DFT results

Task: estimate the PBEsol+DMFT result for MnTiW2 (space group P4/nmm).
Answer: electronic heat capacity coefficient γ 5.752 mJ/(mol K²)

Task: estimate the r²SCAN+U result for BiNi2O6Y (space group R3).
Answer: isochoric heat capacity (50 K) 27 J/(mol K), isochoric heat capacity (100 K) 79 J/(mol K), isochoric heat capacity (200 K) 159 J/(mol K), isochoric heat capacity (298 K) 199 J/(mol K), isochoric heat capacity (600 K) 235 J/(mol K) and isochoric heat capacity (1000 K) 244 J/(mol K)

Task: estimate the r²SCAN result for Pt2AgGa2 (space group P4/mbm).
Answer: energy above hull 54 meV/atom, cohesive energy 4.49 eV/atom, states at Fermi level 0.21 per eV per atom, unenhanced Sommerfeld coefficient 2.45 mJ/(mol K²), density 13.45 g/cm³ and formation energy with spin-orbit coupling -0.486 eV/atom

Task: estimate the r²SCAN result for Ca2OsO6 (space group P42/mnm).
Answer: vibrational entropy (50 K) 14.4 J/(mol K), vibrational entropy (100 K) 49.5 J/(mol K), vibrational entropy (200 K) 121.5 J/(mol K), vibrational entropy (298 K) 182.7 J/(mol K), vibrational entropy (600 K) 316.8 J/(mol K) and vibrational entropy (1000 K) 425.7 J/(mol K)

Q: What does r²SCAN+rVV10 give for Ba2BiCa2OSb (space group I4mm)?
A: The isochoric heat capacity (50 K) is 74.9 J/(mol K), the isochoric heat capacity (100 K) is 126.7 J/(mol K), the isochoric heat capacity (200 K) is 158.9 J/(mol K), the isochoric heat capacity (298 K) is 166.6 J/(mol K), the isochoric heat capacity (600 K) is 172.9 J/(mol K) and the isochoric heat capacity (1000 K) is 173.6 J/(mol K).

Q: What does r²SCAN give for BaAuGa2Si (space group Imm2)?
A: The energy above hull is 57 meV/atom, the cohesive energy is 3.65 eV/atom, the states at Fermi level is 0.34 per eV per atom, the unenhanced Sommerfeld coefficient is 3.95 mJ/(mol K²), the density is 7.64 g/cm³ and the formation energy with spin-orbit coupling is -0.496 eV/atom.

Task: estimate the r²SCAN result for AgCr2O8Sc (space group I-4m2).
Answer: isochoric heat capacity (50 K) 48 J/(mol K), isochoric heat capacity (100 K) 113 J/(mol K), isochoric heat capacity (200 K) 185 J/(mol K), isochoric heat capacity (298 K) 223 J/(mol K), isochoric heat capacity (600 K) 271 J/(mol K) and isochoric heat capacity (1000 K) 288 J/(mol K)

Task: estimate the r²SCAN result for AuInYb (space group P-62m).
Answer: energy above hull 0.0 meV/atom, cohesive energy 3.42 eV/atom, states at Fermi level 0.95 per eV per atom, unenhanced Sommerfeld coefficient 6.72 mJ/(mol K²), density 11.66 g/cm³ and formation energy with spin-orbit coupling -0.834 eV/atom

Task: estimate the PBEsol+DMFT at 600 K with a fixed double counting result for Al9Fe6Ge (space group P4mm) (double counting: fixed, bands: pbesol, kelvin: 600).
Answer: magnetic ions' share of the states at the poorer edge of the gap by DMFT, taken as 0 if there is no gap or a wide band sets it 0.00 % and electronic heat capacity coefficient by DMFT 13 mJ/(mol K²)

Task: estimate the PBEsol+DMFT result for GaMn3 (space group P6_3/mmc) (at p = 2 GPa) (remark: not the ground state).
Answer: electronic heat capacity coefficient γ 77.40 mJ/(mol K²)
Experiment gives GaMn3 (tetragonal DO22, I4/mmm) at ambient pressure a Sommerfeld coefficient of 19 mJ/(mol K²) (polycrystal, fit below 5 K, low-temperature specific heat).

Task: estimate the r²SCAN result for BaAu2Ga2 (space group P4/nmm).
Answer: energy above hull 0.0 meV/atom, cohesive energy 3.54 eV/atom, states at Fermi level 0.53 per eV per atom, unenhanced Sommerfeld coefficient 6.30 mJ/(mol K²), density 9.74 g/cm³ and formation energy with spin-orbit coupling -0.639 eV/atom

Q: What does r²SCAN give for CN2O2Sc6 (space group C2/m)?
A: The energy above hull is 13 meV/atom, the cohesive energy is 6.47 eV/atom, the states at Fermi level is 0.28 per eV per atom, the unenhanced Sommerfeld coefficient is 7.2 mJ/(mol K²) and the density is 4.08 g/cm³.

Task: estimate the r²SCAN result for CuFSSr (space group P4/nmm).
Answer: isochoric heat capacity (50 K) 29.6 J/(mol K), isochoric heat capacity (100 K) 60.0 J/(mol K), isochoric heat capacity (200 K) 85.2 J/(mol K), isochoric heat capacity (298 K) 92.4 J/(mol K), isochoric heat capacity (600 K) 98.0 J/(mol K) and isochoric heat capacity (1000 K) 99.2 J/(mol K)

Q: What does r²SCAN give for LaO6RuSc (space group P312)?
A: The energy above hull is 78 meV/atom, the cohesive energy is 5.99 eV/atom, the states at Fermi level is 0.42 per eV per atom, the unenhanced Sommerfeld coefficient is 9.00 mJ/(mol K²) and the density is 5.12 g/cm³.

Q: What does r²SCAN give for YAsSe (space group I4/mmm)?
A: The energy above hull is 39 meV/atom, the cohesive energy is 4.79 eV/atom, the states at Fermi level is 0.12 per eV per atom, the unenhanced Sommerfeld coefficient is 0.87 mJ/(mol K²) and the density is 6.02 g/cm³.

Q: What does r²SCAN give for PdYb3 (space group Pnma)?
A: The energy above hull is 0.0 meV/atom, the cohesive energy is 3.06 eV/atom, the states at Fermi level is 0.89 per eV per atom, the unenhanced Sommerfeld coefficient is 8.36 mJ/(mol K²), the density is 9.27 g/cm³ and the formation energy with spin-orbit coupling is -0.528 eV/atom.

Task: estimate the r²SCAN result for CoSc4Te (space group P2_1/m).
Answer: energy above hull 61 meV/atom, cohesive energy 4.36 eV/atom, states at Fermi level 0.53 per eV per atom, unenhanced Sommerfeld coefficient 7.50 mJ/(mol K²), density 4.76 g/cm³ and formation energy with spin-orbit coupling -0.503 eV/atom

Q: What does PET-OMAD-S (machine-learned potential) give for PtCu3 (space group I4/mmm)?
A: The lowest optical phonon at the zone centre (negative if imaginary) is 88.85 cm⁻¹, the mean linear thermal expansion coefficient at 300 K is 13.47 10⁻⁶/K, the mean Grüneisen parameter at 300 K is 2.425, the heat capacity at constant pressure at 300 K is 97.52 J/(mol K) and the entropy at 298.15 K is 138.16 J/(mol K).

Q: What does r²SCAN give for BaFe4Sb12 (space group Im-3)?
A: The energy above hull is 49 meV/atom, the cohesive energy is 3.13 eV/atom, the states at Fermi level is 0.33 per eV per atom, the unenhanced Sommerfeld coefficient is 13.1 mJ/(mol K²), the density is 7.63 g/cm³ and the formation energy with spin-orbit coupling is -0.112 eV/atom.
As measured, it has a Sommerfeld coefficient of 104 mJ/(mol K²) (filled skutterudite, C/T extrapolated to 0 K).

Q: What does r²SCAN give for VAsP (space group C2/m)?
A: The lowest optical phonon at the zone centre (negative if imaginary) is 151.0 cm⁻¹, the mean linear thermal expansion coefficient at 300 K is 8.194 10⁻⁶/K, the mean Grüneisen parameter at 300 K is 1.412, the heat capacity at constant pressure at 300 K is 66.42 J/(mol K) and the entropy at 298.15 K is 68.85 J/(mol K).

Task: estimate the PBEsol+DMFT result for Mn3Ni (space group I4/mmm) (at 2 GPa).
Answer: electronic heat capacity coefficient γ 27.492 mJ/(mol K²)

Task: estimate the r²SCAN+rVV10 result for ordered SrSe0.25S0.75 (space group P4/mmm).
Answer: vibrational entropy (50 K) 7.0 J/(mol K), vibrational entropy (100 K) 24.2 J/(mol K), vibrational entropy (200 K) 52.0 J/(mol K), vibrational entropy (298 K) 70.4 J/(mol K), vibrational entropy (600 K) 104.4 J/(mol K) and vibrational entropy (1000 K) 129.8 J/(mol K)

Task: estimate the r²SCAN result for Sr2RhCu6Zn (space group C2/m).
Answer: energy above hull 68 meV/atom, cohesive energy 3.48 eV/atom, states at Fermi level 0.37 per eV per atom, unenhanced Sommerfeld coefficient 8.7 mJ/(mol K²) and density 6.49 g/cm³

Task: estimate the PBEsol+DMFT result for the IrO4Ru(110) surface (space group I4_1md) (6.7 Å thick layer).
Answer: electronic heat capacity coefficient γ 17.076 mJ/(mol K²)

Q: What does r²SCAN give for GaHfPd4Zn2 (space group P4/mmm)?
A: The energy above hull is 65 meV/atom, the cohesive energy is 4.19 eV/atom, the states at Fermi level is 0.45 per eV per atom, the unenhanced Sommerfeld coefficient is 8.48 mJ/(mol K²), the density is 11.05 g/cm³ and the formation energy with spin-orbit coupling is -0.621 eV/atom.

Task: estimate the r²SCAN+U result for Mo2O4Zn (space group Fd-3m).
Answer: isochoric heat capacity (50 K) 18.2 J/(mol K), isochoric heat capacity (100 K) 51.8 J/(mol K), isochoric heat capacity (200 K) 105.0 J/(mol K), isochoric heat capacity (298 K) 134.4 J/(mol K), isochoric heat capacity (600 K) 162.4 J/(mol K) and isochoric heat capacity (1000 K) 170.1 J/(mol K)

Q: What does r²SCAN give for Ag2BaGaIn (space group Imm2)?
A: The energy above hull is 17 meV/atom, the cohesive energy is 2.96 eV/atom, the states at Fermi level is 0.36 per eV per atom, the unenhanced Sommerfeld coefficient is 4.25 mJ/(mol K²) and the density is 7.10 g/cm³.

Task: estimate the PBEsol+DMFT result for Co5Ge4NiPd2 (space group Fmm2).
Answer: electronic heat capacity coefficient γ 72.34 mJ/(mol K²)

Task: estimate the r²SCAN result for amorphous Mo62B38 (remark: a learned potential made the glass).
Answer: states at Fermi level 0.49 per eV per atom and bare Sommerfeld coefficient 1.4 ×10⁻⁴ k_B/K per atom

Q: What does r²SCAN give for AgAuBa6Pd2 (space group R3)?
A: The energy above hull is 48 meV/atom, the cohesive energy is 3.11 eV/atom, the states at Fermi level is 0.49 per eV per atom, the unenhanced Sommerfeld coefficient is 11.5 mJ/(mol K²), the density is 5.21 g/cm³ and the formation energy with spin-orbit coupling is -0.430 eV/atom.

Task: estimate the a learned potential, harmonic, at constant volume, without any electrons' part, on a structure that the potential relaxed and DFT didn't result for HgSe2Y3 (space group Immm).
Answer: harmonic heat capacity at 298 K by a learned potential 144.0 J/(mol K)

Task: estimate the r²SCAN+DMFT at 600 K with a fixed double counting result for Mn5NiSi6 (space group P2_1/m).
Answer: magnetic ions' share of the states at the poorer edge of the gap by DMFT, taken as 0 if there is no gap or a wide band sets it 0.00 % and electronic heat capacity coefficient by DMFT 80 mJ/(mol K²)